First-principles data

Bi1.722In0.278Se3 (R-3m), random alloy; r2SCAN+rVV10; average Bi–Se nearest-neighbor distance: 2.96 Å; average In–Se nearest-neighbor distance: 2.82 Å